CsCd4P3 (P4/mmm), (001) surface
functional: r2SCAN+rVV10
surface ionization energy: 2.1 eV

Ru2NiAgAl2 (P4mm), under 5 GPa
functional: r²SCAN
average DOS within approximately ±0.4 eV of the Fermi level: 0.766 states/eV per atom